Q: What does DFT (r2SCAN) give for Ti5Co6Ga [Immm]?
A: The Ti 3d projected DOS at the Fermi level (states/eV per Ti atom) is 0.59, the Co 3d projected DOS at the Fermi level (states/eV per Co atom) is 0.17, the Ga 4s projected DOS at the Fermi level (states/eV per Ga atom) is 0.015 and the Ga 4p projected DOS at the Fermi level (states/eV per Ga atom) is 0.20.